2D heterostructure MoSTe/PtTe2; r2SCAN+rVV10 with HSE06 band edges; conduction band offset ΔEc (positive if lower in the bottom layer) 0.551 eV
Ag2CuTaS4 (Pmn21); r2SCAN; conduction-band effective mass along c 0.65 m_0; effective electron mass in the b direction 1.4 m_0; me*[100] 2.9 m_0
Ca2NiGe (R3m); r2SCAN+rVV10; cell volume per atom 26.9 Å3/atom
ZnAl2O4 spinel (Fd-3m), N on O's site; HSE06; E(+1/+2) - E_VBM 0.87 eV; E_CBM - E(+1/+2) 5.11 eV; E(0/+1) - E_VBM 1.09 eV; E_CBM - E(0/+1) 4.90 eV; E(-1/0) - E_VBM 2.16 eV; E_CBM - E(-1/0) 3.82 eV